Computed values

orthorhombic ordered Ta₀.₅Nb₀.₅As₀.₅Sb₀.₅ (#44)
functional: PET-OMAD-S (machine-learned potential)
conventional cell volume (8 atoms): 151.4 Å³
volume per atom: 18.92 Å³

hexagonal Mg₂PtSn (#194)
functional: r2SCAN+D3(BJ)-ATM
unit cell volume (8 atoms): 154.0 Å³
volume per atom: 19.25 Å³

rhombohedral TiNb₂Ru₅Ge₂ (#166)
functional: DFT-r2SCAN
unit-cell volume (hexagonal axes): 434.7 Å³
number of formula units Z: 3

cubic SnS (#221)
functional: DFT-PBEsol
unit cell volume (Z = 1): 41.71 Å³

wurtzite GaN (P63mc)
functional: GFN1-xTB (tight binding)
conventional cell volume (Z = 2): 51.83 Å³

orthorhombic ordered K₀.₇₅Rb₀.₂₅F (#65)
functional: DFT-r2SCAN
unit-cell volume (16 atoms): 315.3 Å³

monoclinic PtCuO₂ (#10)
functional: SevenNet-l3i5 (machine-learned potential)
conventional cell volume (Z = 2): 97.44 Å³

monoclinic Fe₂PdMn₅Co (#8)
functional: DFT-PBEsol
remark: doubtful
cell volume (Z = 2): 199.7 Å³

orthorhombic Th₃Au₄Si₄ (#71)
functional: DFT-r2SCAN
unit cell volume: 456.9 Å³
number of formula units Z: 2

orthorhombic La₂PtCuZn₄ (#38)
functional: DFT-PBEsol
conventional cell volume: 301.6 Å³
number of atoms in the cell: 16
volume per atom: 18.85 Å³

orthorhombic ZrCu₂Si₂ (#69)
functional: DFT-r2SCAN
conventional cell volume (20 atoms): 285.1 Å³
volume per atom: 14.26 Å³

rhombohedral ordered NaIn₀.₇₅Al₀.₂₅Se₂ (#166)
functional: DFT-r2SCAN
volume of the conventional unit cell (hexagonal axes, 48 atoms): 1121 Å³
volume per atom: 23.35 Å³

PbSn4STe4 (I4/mmm)
functional: DFT-r2SCAN
volume of the unit cell: 626.7 Å³
number of atoms in the cell: 20
volume per atom: 31.34 Å³

α-Ti (#194)
functional: DFT (LDA)
unit-cell volume (2 atoms): 32.13 Å³

orthorhombic Cs₂CdGe₃Se₈ (#19)
functional: DFT (LDA)
unit cell volume: 1597 Å³
number of formula units Z: 4
volume per atom: 28.52 Å³

C15 LaFe₂
functional: SevenNet-l3i5 (machine-learned potential)
unit cell volume (24 atoms): 415.5 Å³